| Crystal | Space group | System | Method | Energy of formation [eV] |
|---|---|---|---|---|
| monoclinic Mn5Fe7Pd2Ni2 | Pm | neutral missing nickel atom (V_Ni) (next to 8 Fe and 4 Mn), 32 atoms per supercell, pure elements as reference | PET-OMat-S (machine-learned potential) | 2.11 |
| monoclinic TiCu7Al5 | C2 | neutral missing aluminum atom (V_Al) (next to 6 Al, 7 Cu and 1 Ti), 26 atoms per supercell, pure elements as reference | PET-MAD-S 1.6 (machine-learned potential) | 2.06 |